Compound  Space group  Theory  Magnetic moment [μB per formula unit]
ZrO2 (zirconium dioxide)  P2_1/m  r2SCAN  0.00